compound; space group; functional; remark; result
RbInSe2; C2/c; r²SCAN+rVV10; -; net magnetic moment per formula unit 0.00 μB
Ba2NiIrO6; I4/mmm; r²SCAN+U; -; magnetic moment 0.00 μB per formula unit
Pt4NiCu5; P4/mmm; r2SCAN; another spin order may be lower; magnetic moment 0.70 μB/formula unit
Rb2Sn2Te3; C2/c; r²SCAN+rVV10; -; magnetic moment 0.00 μB per formula unit